Calculated properties

At the DFT-r2SCAN level, orthorhombic Ni5RuRh6 (No. 65) shows a site moments (Ru) of 0.66 μB.
At the DFT-r2SCAN level, monoclinic Co2Ni5Pd5 (No. 12) shows a site moments (Co) of 2.16 μB.
According to r2SCAN+U, trigonal LiMgCrF6 (No. 163) has a site moments (Cr) of 2.41 μB.
At the r2SCAN+rVV10 level, Sr3InO (P63/mmc) shows a site moments (In) of 0.29 μB.
According to r2SCAN+rVV10, monoclinic Cs2U2TiS6 (No. 12) has a site moments (U) of 2.17 μB and a site moments (Ti) of 0.93 μB.
According to DFT-r2SCAN, V3Cr2Ni (P4/mmm) has a site moments (Cr) of -1.61 μB and a site moments (Ni) of 0.41 μB.
According to DFT-r2SCAN, hexagonal Ta2Co3Si (No. 194) has a site moments (Ta) of 0.05 μB and a site moments (Co) of 0.08 μB.